First-principles data

Hg2Mg3Se5 (#119) was studied in MACE-MPA-0 (machine-learned potential), where its volume of the unit cell equals 574.0 Å³ and its number of atoms in the cell equals 20.

C4H10CdN6OS2 (#13) was studied in r2SCAN+rVV10, where its volume of the unit cell (Z = 2) equals 537.1 Å³.

Within GGA-PBE, Tc2Th (#166) is found to have a volume of the unit cell (hexagonal axes, Z = 6) of 351.9 Å³ and a volume per atom of 19.55 Å³.

Within GGA-PBEsol, Ba2Mg2AlGa (Imma) is found to have a volume of the unit cell (24 atoms) of 726.4 Å³ and a volume per atom of 30.26 Å³.

SeSnTe (#156) was studied in rev-vdW-DF2, where its volume of the unit cell (Z = 1) equals 83.72 Å³.

Within GGA-PBE, AlO6PaSr2 (#87) is found to have a volume of the unit cell of 272.2 Å³ and a number of formula units Z of 2.

C2Ge2Si3Zr (#156) was studied in PET-MAD-S 1.6 (machine-learned potential), where its volume of the unit cell (8 atoms) equals 120.2 Å³ and its volume per atom equals 15.03 Å³.

Ga6La4O15 (#46) was studied in HSE, where its volume of the unit cell (100 atoms) equals 1356 Å³.

Within r²SCAN, Al9HfLi2 (#123) is found to have a volume of the unit cell of 194.8 Å³ and a number of formula units Z of 1.

Within PET-MAD-S 1.6 (machine-learned potential), corundum (aluminum oxide) is found to have a volume of the unit cell (hexagonal axes) of 255.4 Å³ and a number of atoms in the cell of 30.

Al5BNP3As2 (Pm) was studied in PBEsol+D3(BJ), where its volume of the unit cell equals 208.2 Å³, its number of atoms in the cell equals 12 and its volume per atom equals 17.35 Å³.

Within GGA-PBE, Al2BeC2 (#166) is found to have a volume of the unit cell (hexagonal axes, Z = 6) of 306.9 Å³.